## monoclinic MgAu2Sn [Pm]
WC results
remark: doubtful: it includes the strain energy of another functional's geometry
E_f: -0.34 eV per atom

## tetragonal Ba4GeP [P4/mmm]
r²SCAN results
one-dimensional r.m.s. amplitude of vibration of barium atoms at 0 K: 0.046 Å
one-dimensional r.m.s. amplitude of vibration of germanium atoms at 0 K: 0.050 Å
one-dimensional r.m.s. amplitude of vibration of phosphorus atoms at 0 K: 0.060 Å